Simulation summary

When orthorhombic La₂NiCu (Amm2) is calculated with r2SCAN, the energy above the hull (EAH) is 18 meV atom⁻¹, the cohesive energy is 4.30 eV/atom, the electronic density of states at the Fermi level N(E_F) is 0.99 per eV per atom, the unrenormalised electronic heat capacity coefficient is 9.32 mJ/(mol K²) and the density ρ is 6.90 g/cm^3.